Simulation summary

[r²SCAN+rVV10 with HSE06 band edges] ordered CdTe0.2S0.8 (I-4m2), F_S center, Wyckoff 4f, x = 0, y = 0.5, z = 0.05, most favourable chemical potentials for this defect (remark: further charges may be stable): formation energy with Fermi level at valence band top (charge +1) = 0.17 eV, formation energy with Fermi level at valence band top (charge -1) = 2.81 eV
[r²SCAN] TaMo2Fe9 (R-3m): site moments (Ta) = -0.52 μB, site moments (Mo) = -0.05 μB
[PBEsol+D3(BJ)] 3R-indium monoselenide: calculated band gap = 0.30 eV; vs experiment: band gap = 1.29 eV (γ)
[r²SCAN+U and HSE06] GaMoO4 (I4_1md): highest polar longitudinal frequency = 811 cm-1
[r²SCAN+U] Rb2Nb6VCl18 (R-3): electrons per atom (filled shells, Rb 4p) = 6.0, band centre from the valence band top (filled shells, Rb 4p) = -11.17 eV, electrons per atom (filled shells, Nb 4d) = 3.8, band centre from the valence band top (filled shells, Nb 4d) = -3.08 eV, electrons per atom (filled shells, V 3d) = 3.5, band centre from the valence band top (filled shells, V 3d) = -0.95 eV
[r²SCAN] hexagonal antiperovskite Ba3SbN, neutral V_N center, N-rich limit: formation energy = 2.79 eV
[PBEsol+DMFT] Mg6RhAg2(0001) (P-3m1), film 8.7 angstroms in thickness: largest lasting moment of a d shell in the paramagnet = 0.045 μB, largest instantaneous moment of a d shell = 0.871 μB, mass enhancement of the quasiparticles = 1.018
[r²SCAN + SOC] Zn(N3)2 (C2), electrons: highest power factor over relaxation time (300 K) = 11 ×10¹⁰ W/(m K² s), highest power factor over relaxation time (600 K) = 17 ×10¹⁰ W/(m K² s), highest power factor over relaxation time (900 K) = 19 ×10¹⁰ W/(m K² s)
[r²SCAN+rVV10] melt-quenched amorphous Ga13Ge25Sb32Se30 (remark: a learned potential made the glass): harmonic heat capacity (500 K) = 0.273 J/(g K), harmonic heat capacity (600 K) = 0.274 J/(g K)
[GGA-PBEsol] MnCoGe (P6_3/mmc), Mo_Co center, sublattice concentration 1/12: substitution energy = 1.41 eV
[r²SCAN] CaAgSb(101) (Pnma): surface energy = 0.73 J/m2
[r²SCAN] Zn4Se3S (P-43m), at 300 K: median free path (heat carriers) = 260 nm, median speed (heat carriers) = 2.5 km/s, median lifetime (heat carriers) = 93 ps
[r²SCAN, Reuss's bound at 300 K] ferroelectric lithium niobate (R3c): Reuss bulk modulus at 300 K by r2SCAN = 106.8 GPa; vs experiment: bulk modulus = 117.38 GPa (trigonal, single crystal, 298 K, Hill average of single-crystal constants, adiabatic, ultrasonic pulse)
[HSE] HgZn3S4 (P3m1), (11-20) surface, 9.6 Å film: surface energy = 0.31 J/m2
[r²SCAN] Na3Cu3P2 (R-3m): volume = 18.3 Å³/atom
[r²SCAN] SrRhIrSn2 (P4/nmm): elastic constant (C11) = 143 GPa, elastic constant (C12) = 82.4 GPa, elastic constant (C13) = 95.6 GPa, elastic constant (C33) = 148 GPa, elastic constant (C44) = 33.1 GPa, elastic constant (C66) = 35.6 GPa
[HSE] MnAlSi (I4mm): calculated least direct gap = 2.32 eV, calculated band gap with spin-orbit coupling = 2.02 eV
[r²SCAN] Ge2MoS7 (P2): volume = 24.1 Å³/atom
[r²SCAN] Rb4Au3Cd (Pmm2): interband ε2 (3 eV) = 5.0, interband ε2 (5 eV) = 3.0
[r²SCAN+rVV10] K3Tm3ZrS8 (R-3m): mean Bader charge (K) = 0.82 e, mean Bader charge (Tm) = 1.98 e, mean Bader charge (Zr) = 2.24 e, mean Bader charge (S) = -1.33 e
[r²SCAN] LiNdP4O12 (C2/c): elastic constant (C46) = 3.9 GPa
[r²SCAN] RaSiH6 (R-3m): distance to the next valence band = 0.38 eV
[r²SCAN + SOC] CeHf7O16 (P1), valence-band holes: Seebeck coefficient at 300 K (doping 1e+18 per cm³) = 629 μV/K, Seebeck coefficient at 300 K (doping 1e+19 per cm³) = 432 μV/K, Seebeck coefficient at 300 K (doping 1e+20 per cm³) = 242 μV/K, Seebeck coefficient at 300 K (doping 1e+21 per cm³) = 103 μV/K
[r²SCAN + SOC] Mg2Be3(PO4)3(OH)·6H2O (P63): valence spin splitting = 1 meV, conduction spin splitting = 0.00 meV